Within r²SCAN, Dy3Ni7Be2 in R-3m (remark: 4f moments left out) is found to have a total magnetic moment per atom of 0.0 μ_B/atom.

Within r²SCAN, rhombohedral Ge2 Ni3 S2 in R-3m is found to have an unscreened Drude ħω_p of 3.11 eV, a lowest bare plasma energy over all polarisations of 2.89 eV, a ħω of the lowest plasmon of 20.21 eV, a percentage of solar radiation absorbed by an opaque slab of 46 %, a VLT (10 nm film) of 26 % and a bandwidth of hyperbolic dispersion of 0.00 eV.

Within r2SCAN with HSE06 band edges, a missing Pr atom in lambda-praseodymium borate (remark: further charges may be stable) is found to have a number of unpaired non-4f electrons (q = +1) of 0.00, a number of unpaired non-4f electrons (q = -2) of 1 and a number of unpaired non-4f electrons (q = -3) of 0.00.

amorphous Nb43Ta30Ti27 oxide was studied in r2SCAN+rVV10 (remark: a learned potential made the glass; this method failed its lab check; its conductivities tend to be low), where its thermal conductivity (Allen-Feldman, 600 K) equals 0.900 W/m·K.

a monoclinic Al3 Cu1 Mn2(3 1 0) slab in C2/m was studied in r²SCAN, where its E_vac − E_F equals 4.5 eV.

Within r²SCAN, orthorhombic La2 O7 Sc1 Ta1 in Imma is found to have a La RMS displacement per axis at 298 K of 0.085 angstrom, a Sc RMS displacement per axis at 298 K of 0.066 angstrom, a Ta RMS displacement per axis at 298 K of 0.059 angstrom and an O RMS displacement per axis at 298 K of 0.080 angstrom.

Rb2Cu2ThTe4 in C2/m was studied in r2SCAN+rVV10, where its ∂E_g/∂p equals -67.9 meV/GPa, its calculated bandgap volume deformation potential α_V equals 2.15 eV, its calculated volume deformation potential of the minimum direct band gap equals 2.15 eV and its hydrostatic bulk modulus equals 31.7 GPa.

Ba3Sc2Cu2O5S2 in I4/mmm was studied in SevenNet-0 (machine-learned potential), where its lowest zone-center optical phonon frequency (negative if imaginary) equals 39.21 cm⁻¹.